Calculated properties

* MgCd₇Te₈ (No. 216): r²SCAN+rVV10 unit cell volume 2204 Å³, number of atoms in the cell 64
* Ag₂MgBr₄ (No. 121): r²SCAN+rVV10 unit cell volume (14 atoms) 418.5 Å³
* FeCoNi₃ (No. 63): r2SCAN meta-GGA unit cell volume 216.4 Å³, number of atoms in the cell 20
* AgHg₂InS₄ (No. 31): r2SCAN meta-GGA unit cell volume (Z = 2) 405.4 Å³
* K₂PtF₆ (No. 164): r²SCAN+rVV10 unit cell volume (Z = 1) 127.4 Å³
* cubic VN: DFT (PBEsol) unit cell volume (Z = 4) 67.73 Å³, volume per atom 8.466 Å³
* Ga₄B₃N₆Sb (No. 160): PET-OMat-S (machine-learned potential) unit cell volume (hexagonal axes, Z = 3) 459.5 Å³, volume per atom 10.94 Å³
* Ti₂Pd₂Sn (No. 166): r2SCAN meta-GGA unit cell volume (hexagonal axes) 249.5 Å³, number of atoms in the cell 15, volume per atom 16.63 Å³
* LaRhCd3 (Pnma): r2SCAN meta-GGA unit cell volume (20 atoms) 466.6 Å³
* RuCuAl₂ (No. 123): DFT (PBEsol) unit cell volume 52.53 Å³, number of formula units Z 1
* BaMn₂H₆ (No. 191): r2SCAN meta-GGA unit cell volume (9 atoms) 102.4 Å³, volume per atom 11.38 Å³
* CHCl₃ (No. 62): r²SCAN+rVV10 unit cell volume (20 atoms) 387.2 Å³
* Ag₂GaBO₄ (No. 36): r2SCAN meta-GGA unit cell volume 359.7 Å³, number of atoms in the cell 32
* Ba4Hf2Nb4O13 (I4/mmm): r2SCAN meta-GGA unit cell volume (Z = 2) 669.3 Å³
* PdRuGe (No. 194): r²SCAN+D3(BJ)-ATM unit cell volume (6 atoms) 85.09 Å³
* Mg₇Si₂B₁₀ (No. 31): r2SCAN meta-GGA unit cell volume 429.4 Å³, number of atoms in the cell 38, volume per atom 11.30 Å³
* Ta2VO6 (P42/mnm): r2SCAN meta-GGA (remark: not the ground state) unit cell volume (Z = 2) 207.4 Å³
* TaNbMn₂ (No. 123): PET-OMat-S (machine-learned potential) unit cell volume 57.64 Å³, number of formula units Z 1
* AgF₃ (No. 167): r2SCAN meta-GGA unit cell volume (hexagonal axes, 24 atoms) 363.8 Å³, volume per atom 15.16 Å³
* SrIn₅Pd₂ (No. 71): HSE06 hybrid DFT unit cell volume 379.3 Å³, number of formula units Z 2
* In₂BP₃ (No. 119): PET-OMAD-S (machine-learned potential) unit cell volume 240.2 Å³, number of formula units Z 2
* TlSbO₂ (No. 57): DFT (PBEsol) unit cell volume 321.0 Å³, number of formula units Z 4
* Zn3HgS3Se (Amm2): Stillinger-Weber (force field) unit cell volume (16 atoms) 350.2 Å³, volume per atom 21.89 Å³
* SmNi₄In (No. 216): r2SCAN meta-GGA unit cell volume (Z = 4) 348.7 Å³